Calculated properties

According to BEEF-vdW, TiBr2 (P-3m1) has a unit cell volume of 85.92 Å³ and a number of atoms in the cell of 3.

According to HSE06 hybrid DFT, Ca3Ag2Ga (Cmmm) has a unit cell volume of 307.4 Å³ and a number of atoms in the cell of 12.

According to r2SCAN+U, SrMg30TiO32 (P4/mmm) has a unit cell volume (Z = 1) of 617.0 Å³ and a volume per atom of 9.640 Å³.

At the r2SCAN meta-GGA level, Ba2Gd5Sb3Te4 (I4/mmm) shows a unit cell volume of 951.2 Å³ and a number of atoms in the cell of 28.

At the DFT (PBEsol) level, monoclinic Cd₄Hg₄Se₂TeS₅ (Cm, #8) shows a unit cell volume (32 atoms) of 866.2 Å³.

At the r2SCAN meta-GGA level, TlVO2F2 (Pbcm) shows a unit cell volume of 378.7 Å³, a number of atoms in the cell of 24 and a volume per atom of 15.78 Å³.

At the DFT (PBEsol) level, BaSr2Ti3O9 (P4/mmm) shows a unit cell volume of 180.9 Å³ and a number of formula units Z of 1.

At the r2SCAN+rVV10 level, monoclinic Sr₃Ce₂PuAs₆ (C2/m, #12) shows a unit cell volume of 676.1 Å³, a number of atoms in the cell of 24 and a volume per atom of 28.17 Å³.

At the SCAN level, tetragonal MoSiC₂ (P4̄m2, #115) shows a unit cell volume (Z = 1) of 46.80 Å³ and a volume per atom of 11.70 Å³.

According to r2SCAN meta-GGA, orthorhombic Ti₂Pd₃Al (Cmmm, #65) has a unit cell volume (24 atoms) of 363.1 Å³.

According to DFT (PBE), rhombohedral rubidium iodate (R3m, #160) has a unit cell volume (hexagonal axes) of 300.6 Å³ and a number of atoms in the cell of 15.

According to vdW-DF, tetragonal Cd₃ZnO₄ (I4/mmm, #139) has a unit cell volume of 214.4 Å³ and a number of formula units Z of 2.

At the PET-MAD-S 1.6+D3(BJ) (machine-learned potential) level, tetragonal Zr₄CAs₄ (I4/mmm, #139) shows a unit cell volume of 466.0 Å³, a number of atoms in the cell of 18 and a volume per atom of 25.89 Å³.

According to DFT (PBEsol), rhombohedral InScO₂ (R3̄m, #166) has a unit cell volume (hexagonal axes) of 182.0 Å³, a number of formula units Z of 3 and a volume per atom of 15.17 Å³.

At the DFT (PBEsol) level, trigonal ordered Si₀.₅Sn₀.₂₅Ge₀.₂₅ (P31m, #157) shows a unit cell volume of 286.7 Å³, a number of atoms in the cell of 12 and a volume per atom of 23.89 Å³.

At the rev-vdW-DF2 level, monoclinic Li₂CaBr₄ (C2/m, #12) shows a unit cell volume of 386.7 Å³ and a number of atoms in the cell of 14.

At the r2SCAN meta-GGA level, cubic BiPdS (P2₁3, #198) shows a unit cell volume (12 atoms) of 255.6 Å³ and a volume per atom of 21.30 Å³.

At the r2SCAN meta-GGA level, tetragonal AcSbTe (P4/nmm, #129) shows a unit cell volume (Z = 2) of 206.0 Å³ and a volume per atom of 34.34 Å³.

According to DFT (PBEsol), tetragonal TaCoAl₅ (P4/mmm, #123) has a unit cell volume (Z = 1) of 105.7 Å³.

According to r2SCAN meta-GGA, monoclinic FeAlO(PO₄) (C2/m, #12) has a unit cell volume (32 atoms) of 370.9 Å³.

At the r2SCAN meta-GGA level, EuO(OH) (R-3m) shows a unit cell volume (hexagonal axes, 24 atoms) of 316.8 Å³.

According to r2SCAN meta-GGA, trigonal Pb₄Sn₂SeTe₅ (P3m1, #156) has a unit cell volume (12 atoms) of 397.0 Å³.

At the vdW-DF3-opt1 level, monoclinic Al₂GaB₂P₅ (Cm, #8) shows a unit cell volume (Z = 2) of 330.7 Å³.

At the DFT (PBE) level, hcp zinc metal shows a unit cell volume of 30.40 Å³, a number of atoms in the cell of 2 and a volume per atom of 15.20 Å³.